First-principles data

r²SCAN+rVV10 with HSE06 band edges predicts that R32 Ni3Se2(10-11)/Fm-3m GeTe(100) (remark: this method failed a lab check: a barrier's change between two metals on one substrate) has an n-SBH of 0.11 eV and a p-SBH of 0.17 eV.

DFT (r2SCAN) gives La3YC8 (space group Immm) a mean density of states in a window of roughly ±0.4 eV centred on EF of 0.317 states/eV per atom, a maximum phonon frequency at Γ (simulation cell) of 1695 cm⁻¹ and an alloy formation enthalpy from the I4/mmm parent compounds YC2 and LaC2 of 25.65 meV/atom.

PBE0 gives a defect pair of an In atom occupying a Hf lattice site and a Sn atom occupying a Hf lattice site (In_Hf–Sn_Hf) in monoclinic hafnium oxide (remark: the host may rearrange around In_Hf–Sn_Hf(+1)) a (+/0) defect level above the top of the valence band of 0.71 eV.

r²SCAN+rVV10 shifted to the HSE06 gap predicts that Ca3BiN (space group P6_3/mmc) has a theoretical blueshift of the absorption onset from the bandgap of 0.14 eV, a direct absorption onset at α = 10 μm⁻¹ of 2.13 eV, a direct-transition absorption coefficient α(589 nm) of 9.8 per μm and a photovoltaic efficiency limit of a 0.5 μm film from direct optical transitions of 26.9 %.

DFT (r2SCAN) gives the 99Ru Mössbauer spectrum of TcRu (space group P-6m2) a ruthenium isomer shift referenced to metallic ruthenium of 0.06 mm/s, a Ru quadrupole coupling constant of -0.18 mm/s, a principal EFG component Vzz at the Ru site of -2.36 ×10²¹ V/m² and a ruthenium electric field gradient (EFG) asymmetry parameter of 0.00.

GW (G0W0@HSE06) gives ZrTeSe2 (space group P21/m) (start: HSE06) a theoretical band gap of 0.6 eV.

rVV10 predicts that BaSb2O4 (space group R-3m) (remark: without LO-TO splitting) has a highest optical phonon frequency at Γ of 702 cm⁻¹.

DFT (r2SCAN) predicts that Ti3In (space group I4/mmm) has a principal EFG component Vzz at the In site of 1.99 ×10²¹ V/m², an indium electric field gradient (EFG) asymmetry parameter of 0.23, a magnitude of CQ(In) of 37.1 MHz and a highest-frequency In NQR line of 6.15 MHz.

r²SCAN+rVV10 gives a (010)-oriented surface of lanthanum iodide (space group Cmcm) (outermost layer I, subsurface 2 I) a surface energy σ of 0.1 J m⁻².

r²SCAN+rVV10 predicts that Pm-3m PrB6(111) on Pm-3m KMnF3(111) has a d_min (film–substrate) of 2.21 Å and a dipole-induced potential shift at the interface of -0.97 eV.

r²SCAN+rVV10 gives C12H4O2S5 (space group P-1) a mean Bader effective charge QB of C of -0.15 e, a mean Bader effective charge QB of H of 0.12 e, a mean Bader effective charge QB of O of -1.36 e and a mean Bader effective charge QB of S of 0.82 e.

DFT (r2SCAN) gives ScAl3N4 (space group Amm2) (+1% biaxial strain in the (010) plane) a lowest optical phonon frequency at Γ (imaginary shown as negative) of 179.7 cm⁻¹, a mean κ_lat (T = 300 K) of 80.15 W/(m·K) and an average lattice thermal conductivity of the isotopically pure crystal at room temperature of 80.21 W/(m·K).

r²SCAN+rVV10 gives AlPSe4 (space group P-42c) a principal EFG component Vzz at the Se site of 44.7 ×10²¹ V/m² and a selenium electric field gradient (EFG) asymmetry parameter of 0.48.

DFT (r2SCAN) predicts that Sr2Ir3ZnGa4 (space group P-4m2) has a bulk modulus B0 of 107 GPa.

DFT (LDA) predicts that MoNiAg2Al6 (space group Amm2) has a mean density of states in a window of roughly ±0.2 eV centred on EF of 0.339 states/eV per atom.

DFT (r2SCAN) gives CdHg3ZnSe5 (space group R3m) a lowest optical phonon frequency at Γ (imaginary shown as negative) of 17.25 cm⁻¹, a mean κ_lat (T = 300 K) of 0.610 W/(m·K), a κph(300 K) perpendicular to the c axis of 0.730 W/(m·K) and an average lattice thermal conductivity of the isotopically pure crystal at room temperature of 0.613 W/(m·K).

HSE06+D3(BJ) gives Mo2ReSnS8 (space group Pm) (remark: doubtful: it includes the strain energy of another functional's geometry) a formation energy of -0.6 eV atom⁻¹.

DFT (r2SCAN) gives antiperovskite Sc3InN (space group Pm-3m) a plasma frequency of 3.0 eV, an RMS Fermi speed of 0.36 ×10⁶ m/s, a density of states at the Fermi level for both spins of 0.47 per eV per atom, an Eliashberg coupling constant λ of 0.17, a transport EPC parameter of 0.19 and a λtr-weighted median phonon energy of 29 meV.

hybrid DFT (HSE06) predicts that Fe2PtAl3 (space group P4/mmm) (remark: doubtful: it includes the strain energy of another functional's geometry) has a formation energy of -0.3 eV atom⁻¹.

DFT (r2SCAN) predicts that RbY(SeO3)Cl2 (space group P-1) has a shear modulus of elasticity of 13.2 GPa, an E-modulus of 34.4 GPa, a negative ratio of transverse to axial strain of 0.30, a ρ of 3.19 g/cm^3, a bulk modulus of elasticity of 23.0 GPa and an AU of 5.5.

DFT (r2SCAN) gives V12PdSi3 (space group Pmmm) a stiffness matrix element C11 of 328 GPa, a stiffness matrix element C12 of 126 GPa, a stiffness matrix element C13 of 133 GPa, a stiffness matrix element C22 of 359 GPa, a stiffness matrix element C23 of 119 GPa and a stiffness matrix element C33 of 347 GPa.

DFT (r2SCAN) predicts that BaAu3In4 (space group P4/mmm) has a 5p orbital population per In atom (occupied states) of 2.1 and an In 5p-band center vs. EF (occupied states) of -3.32 eV.

hybrid DFT (HSE06) predicts that SrSn2P2 (space group P-3m1) has a theoretical monolayer bandgap Eg of 1.70 eV.

DFT (r2SCAN) gives Zr3Rh2Sn3 (space group P-62m) an imaginary part of the interband dielectric function at 3 eV of 19 and an imaginary part of the interband dielectric function at 5 eV of 9.5.

r²SCAN with HSE06 band edges gives a B atom occupying a N lattice site (B_N) in wurtzite aluminum nitride a luminescence band width at room temperature for capture of a hole by the defect with charge -1 of 0.58 eV.

DFT (r2SCAN) gives Sc4PS2 (space group Cmcm) a CIELAB lightness of 71, a redness (a*) of 1, a CIELAB b* of 6 and a C* value in CIELAB color space of 6.

DFT (r2SCAN) predicts that SrAc2H4S2 (space group I4/mmm) has an effective mass of holes in the a–b plane of 1.4 m₀ and a hole mass parallel to the c-axis of 0.24 m₀.

DFT (r2SCAN) predicts that Ca5MgS6 (space group C2/m) (at 600 K) has a median free path ℓ of the phonons that carry heat of 19 nm, a median group speed of heat-conducting phonon modes of 3.5 km s⁻¹ and a median τ of heat-carrying phonons of 5.2 ps.

HSE06+SOC predicts that holes in Au7P10I (space group P-31m) has a peak thermoelectric power factor per relaxation time at room temperature of 19 ×10¹⁰ W/(m K² s), a peak thermoelectric power factor per relaxation time at 600 K of 29 ×10¹⁰ W/(m K² s) and a peak thermoelectric power factor per relaxation time at 900 K of 32 ×10¹⁰ W/(m K² s).

DFT (r2SCAN) predicts that LaSiF (space group Cmcm) has a bulk modulus B0 of 92 GPa.

DFT (r2SCAN) gives Cu3OF5 (space group P-1) an energy above the ground-state hull of 81 meV/atom, an atomization energy per atom of 3.64 eV atom⁻¹ and a ρ of 5.14 g/cm^3.

r²SCAN+U+rVV10 gives Tl2LaMnBr8 (space group P-1) an average QTAIM atomic volume of Tl of 30.9 Å^3, an average QTAIM atomic volume of La of 22.2 Å^3, an average QTAIM atomic volume of Mn of 11.2 Å^3 and an average QTAIM atomic volume of Br of 36.4 Å^3.